First-principles data

| Formula | Space group | expt. | Functional | Result |
|---|---|---|---|---|
| Sr2Zn3Al2 | C2/m, No. 12 | - | r²SCAN | elastic constant (C46) -0.9 GPa |
| Sr2MnPdO6 | R-3m, No. 166 | - | r²SCAN+U | electrons per atom (filled shells, Mn 3d) 4.8; band centre from the valence band top (filled shells, Mn 3d) -4.19 eV; electrons per atom (filled shells, Pd 4d) 7.8; band centre from the valence band top (filled shells, Pd 4d) -4.26 eV; electrons per atom (filled shells, O 2p) 5.0; band centre from the valence band top (filled shells, O 2p) -2.72 eV |
| ZrCo3B2 | P6/mmm, No. 191 | - | r²SCAN | plasma frequency 4.59 eV; rms Fermi velocity 3.93 ×10⁵ m/s; resistivity times mean free path 10.5 ×10⁻¹⁶ Ω m²; lowest plasma frequency 2.96 eV; highest plasma frequency 6.75 eV; resistivity times mean free path along best axis 5.01 ×10⁻¹⁶ Ω m² |
| Zn2SiO4-III | Pnma | Zn2SiO4 (rhombohedral, R-3): density 4.2 g/cm³; Zn2SiO4 (willemite, R-3): band gap 5.4 eV | HSE06 | calculated least direct gap 4.66 eV; density 4.20 g/cm³; energy above competing phases 13 meV/atom |